First-principles data

Q: What does DFT-r2SCAN give for Sr2PdO3 (No. 71) (remark: has imaginary modes)?
A: The most negative phonon frequency is -89 cm^-1, the phonon cut-off frequency ν_max is 749 cm^-1 and the highest long-wavelength LO phonon frequency ωLO is 724 cm^-1.

Task: estimate the DFT-r2SCAN result for Hf2Al3C4 (P63/mmc) (remark: has imaginary modes).
Answer: most negative phonon frequency -53 cm^-1 and phonon cut-off frequency ν_max 864 cm^-1